Within r²SCAN, BaMg4AgIn2 [R-3m] is found to have a zz component of the Ba electric-field-gradient tensor in its principal axis system of -2.39 ×10²¹ V/m², an EFG asymmetry parameter η at the Ba site of 0.00, a magnitude of the Ba quadrupole coupling constant of 13.7 MHz, a highest ν_NQR(Ba) of 6.83 MHz, a zz component of the Ag electric-field-gradient tensor in its principal axis system of 3.86 ×10²¹ V/m² and an EFG asymmetry parameter η at the Ag site of 0.00. Within r²SCAN, LiUVO6 [P21/c] is found to have a formation enthalpy of -2.8 eV atom⁻¹. Electrons in C4H12CaO10 [P-1] was studied in HSE06+SOC (remark: The electrons are so heavy that they may hop rather than move in bands, which the calculation assumes), where its Seebeck coefficient S at T = 600 K and doping concentration 1e+18 cm⁻³ equals -747 μV/K, its Seebeck coefficient S at T = 600 K and doping concentration 1e+19 cm⁻³ equals -549 μV/K, its Seebeck coefficient S at T = 600 K and doping concentration 1e+20 cm⁻³ equals -351 μV/K and its Seebeck coefficient S at T = 600 K and doping concentration 1e+21 cm⁻³ equals -155 μV/K. MnRuZn2 [I4/mmm] was studied in r²SCAN, where its formation enthalpy equals -0.2 eV atom⁻¹. lithium hexahydroxyplatinate [P-3] was studied in r2SCAN+rVV10 and r2SCAN, where its electron Fröhlich coupling constant equals 3.06, its electron polaron stabilization energy equals 226 meV, its m*_pol (electron) equals 3.0 mₑ and its mean energy of the longitudinal polar phonons equals 71 meV. RbLiCdO2 [P3m1] was studied in PBEsol, where its lowest zone-centre optic mode frequency (negative when imaginary) equals 73.71 cm^-1. Ge2N2O [Cmc21] (uniaxially strained by -1% along [010]) was studied in PBEsol, where its lowest zone-centre optic mode frequency (negative when imaginary) equals 135.9 cm^-1, its average high-frequency dielectric constant equals 4.167 and its n_∞ (orientational average) equals 2.041. In the lab, Ge2N2O (phase not stated) shows a refractive index of 1.8 (film, GeO2 layer nitrided by long ammonia anneal). HfTi3Pd12 [P4/mmm] was studied in r²SCAN, where its zz component of the Hf electric-field-gradient tensor in its principal axis system equals -0.40 ×10²¹ V/m², its EFG asymmetry parameter η at the Hf site equals 0.00, its magnitude of the Hf quadrupole coupling constant equals 32.6 MHz and its highest ν_NQR(Hf) equals 6.98 MHz. Within r²SCAN, Na6ZnSn2 [C2/m] is found to have a distance to the convex hull of 0.0 meV/atom, a cohesive energy of 1.83 eV atom⁻¹, a ρ of 2.90 g/cc and a formation energy per atom including spin-orbit coupling of -0.228 eV atom⁻¹. Within r²SCAN, Ti2RhPd5 [Pbam] is found to have an unscreened plasma energy of the conduction electrons of 3.36 eV, a smallest eigenvalue of the unscreened plasma frequency tensor of 3.19 eV, a lowest bulk plasmon energy of 9.21 eV, a total solar absorptance of an opaque surface of 38 %, a luminous transmittance T_lum for a 10 nm thin film of 9 % and a bandwidth of hyperbolic dispersion of 0.00 eV. SmAlO3 [Pnma] was studied in PBEsol, where its elastic stiffness constant C33 equals 384 GPa, its elastic stiffness constant C44 equals 140 GPa and its elastic stiffness constant C66 equals 144 GPa. Within r2SCAN with HSE06 band edges, antisite Mg on the Si sublattice in dimagnesium silicate [P-3m1] (remark: further charges may be stable) is found to have a 300 K emission peak width (FWHM) for capture of a CBM electron by the -1 charge state of 0.73 eV. Within r²SCAN, Pr2Ni5B4(001) [C2/m] (a half layer of Ni termination above Pr) is found to have an outward displacement of the outermost Ni atoms relative to the slab centre of -0.20 Å. Within r2SCAN+U, V2MoSiO6 [P1] is found to have a depth of the opposite-spin VBM below the overall VBM of 1.48 eV and an energy separation between the spin-up and spin-down conduction band minima of 1.25 eV. SrCu(SeO4)2 [P-1] was studied in r²SCAN, where its net magnetization equals 0.0 μ_B/atom. Mn3Co4Al [Cmmm] (+2.25% biaxial strain parallel to (001)) was studied in GAM, where its D(E) averaged from about 0.2 eV below to about 0.2 eV above E_F equals 1.139 states/eV per atom, its spin polarisation near the Fermi level equals -17.01 % and its maximum spin magnetic moment on a single atom equals 3.102 Bohr magnetons. Within r²SCAN, V2Ir3Cd [P4/mmm] is found to have a formation enthalpy of -0.4 eV atom⁻¹. MgNi2Al9 [I41/amd] was studied in r²SCAN, where its density of states at the Fermi level equals 0.25 per eV per atom. Pd8In2Bi [C2/m] was studied in r²SCAN, where its mean net atomic charge of Pd from Bader analysis equals -0.27 e, its mean net atomic charge of In from Bader analysis equals 0.78 e and its mean net atomic charge of Bi from Bader analysis equals 0.61 e. Ga8TeSe7 [P3m1] (uniaxially strained by +1.5% along [11-20]) was studied in GLLB-SC, where its calculated minimum direct energy gap equals 1.056 eV. barium triselenide [P-421m] was studied in r2SCAN+rVV10 and r2SCAN, where its wavenumber of the most intense infrared band equals 131 cm^-1, its IR intensity of the most intense mode equals 86.8 km/mol, its infrared intensity sum equals 449 km/mol and its highest infrared-active longitudinal optical mode frequency equals 255 cm^-1. Sc2CoCu [P4/mmm] was studied in r²SCAN, where its d ln μ/d ln V of the magnetic moment μ equals 1.40 and its B equals 97.3 GPa. Within HSE06, eta-AuSn4 [Ccce] is found to have a calculated VBM–CBM gap of 0.0 eV. A neutral B interstitial in Fe2Co3Pd3 [P-4m2] (32-atom cell, from the pure elements) was studied in r²SCAN, where its E_form equals 0.4 eV.